Computed values

Formula  Space group  Functional  Phonon thermal conductivity along a at 300 K from the BTE with HSE06 force constants [W/m-K]  Lattice contribution to the thermal conductivity along b at 300 K (Boltzmann transport, HSE06 hybrid functional) [W/m-K]  κ_L along c at 300 K (HSE06, phonon BTE) [W/m-K]  Phonon mean-free-path at a normalised accumulated thermal conductivity of 0.5 at 300 K (Peierls–Boltzmann equation, HSE06) [nm]  Mean lattice contribution to the thermal conductivity at 300 K with all elements monoisotopic (Boltzmann equation, HSE06) [W/m-K]  Relative contribution of four-phonon processes to the scattering of heat-carrying modes at 300 K, from the Boltzmann transport equation with HSE06 [%]
MgHgO2  R-3m  HSE  13.52  13.52  25.85  37.2  17.94  7.5